## C₁₈H₁₄N₂ (space group P2₁)
r2SCAN+rVV10 results
energy above hull: 159 meV/atom
cohesive energy: 5.33 eV/atom
density: 1.43 g/cm³